DFT results

DFT-r2SCAN gives Ba4Ca2NdAgHf8O24 (space group Pm) (remark: 4f moments left out) a magnetic moment of 0.00 μB per formula unit.
DFT-HSE06 gives KAuPb (space group P63/mmc) a magnetic moment of 0.00 μB per formula unit.
DFT-PBE predicts that TlSb (space group Fm3̄m, cubic) has a magnetic moment of 0.00 μB per formula unit.
DFT-r2SCAN predicts that half-Heusler TiPtSn (space group F-43m) has a magnetic moment of 0.00 μB per formula unit.